Calculated properties

BaPrNi2O6 (R-3) by r2SCAN → volume 12.0 A^3/atom